Simulation summary

With DFT (PBEsol), we obtain for Zr3As2N2 (No. 164) a volume of the unit cell of 106.6 Å³ and a number of formula units Z of 1.

Calculations on LaSi2 (No. 186) with SOGGA yield a volume of the conventional unit cell of 133.4 Å³ and a number of atoms in the cell of 6.

With DFT (PBE), we obtain for ordered Sn0.25Si0.75S2 (No. 5) a cell volume of 598.7 Å³, a number of atoms in the cell of 24 and a volume per atom of 24.95 Å³.

Calculations on Fr2KI3 (No. 164) with PET-MAD-S 1.6 (machine-learned potential) yield a volume of the conventional unit cell (Z = 1) of 335.8 Å³.

Calculations on In7GaTe3Se5 (No. 156) with rev-vdW-DF2 yield a cell volume V (16 atoms) of 507.2 Å³.

With vdW-DF3-opt1, we obtain for NaCN phase III a unit cell volume (Z = 2) of 92.52 Å³.

Calculations on CuFeS2 (No. 82) with DFT (PBEsol) yield a cell volume V of 270.5 Å³ and a number of atoms in the cell of 16.

With rVV10, we obtain for Co3RhTe4Br4 (R3m) a unit-cell volume (hexagonal axes, Z = 3) of 884.9 Å³.

With DFT (PBEsol), we obtain for LaIr2SiAs (No. 107) a unit cell volume (Z = 2) of 175.9 Å³ and a volume per atom of 17.59 Å³.

Calculations on CeCdF6 (No. 31) with r2SCAN meta-GGA yield a volume of the conventional unit cell of 204.2 Å³, a number of formula units Z of 2 and a volume per atom of 12.76 Å³.

Calculations on Sr2MgTe3 (No. 164) with DFT (PBEsol) yield a volume of the conventional unit cell (6 atoms) of 194.9 Å³.

With MACE-MPA-0 (machine-learned potential), we obtain for Ge2ZrTiO6 (No. 107) a cell volume (20 atoms) of 283.4 Å³ and a volume per atom of 14.17 Å³.

Calculations on Co4PtNi5 (No. 12) with DFT (PBEsol) yield a conventional cell volume (Z = 2) of 218.5 Å³.

Calculations on Ba4SbI5 (No. 71) with HSEsol yield a unit cell volume of 941.4 Å³, a number of atoms in the cell of 20 and a volume per atom of 47.07 Å³.

Calculations on GeSi3 (C2/m) with DFT (PBEsol) yield a conventional cell volume of 330.3 Å³ and a number of atoms in the cell of 16.

With r2SCAN+U, we obtain for NaMgVCl6 (No. 163) a volume of the unit cell of 420.1 Å³, a number of formula units Z of 2 and a volume per atom of 23.34 Å³.

With PET-OMat-S (machine-learned potential), we obtain for RbPb2AsBr2 (No. 187) a conventional cell volume of 210.0 Å³ and a number of formula units Z of 1.

With r2SCAN+U, we obtain for Sr17Ti14O45 (No. 25) a volume of the unit cell of 985.7 Å³ and a number of formula units Z of 1.

Calculations on Sr2ZrSnO6 (P21/c) with r2SCAN meta-GGA yield a unit cell volume of 271.4 Å³ and a number of atoms in the cell of 20.

With r2SCANh, we obtain for InAl2P3 (P3m1) a unit-cell volume of 132.5 Å³ and a number of atoms in the cell of 6.

Calculations on CoNi3Cu2Sn6 (No. 164) with MACE-MPA-0 (machine-learned potential) yield a unit cell volume of 216.2 Å³ and a number of formula units Z of 1.

Calculations on Ba2PtCuZn6 (No. 225) with SevenNet-l3i5 (machine-learned potential) yield a unit-cell volume of 931.9 Å³ and a number of atoms in the cell of 40.

With DFT (PBEsol), we obtain for wurtzite GaN (P63mc) a cell volume V (4 atoms) of 45.52 Å³.

With OFR2, we obtain for NbMo2 (No. 227) a unit cell volume of 404.5 Å³ and a number of atoms in the cell of 24.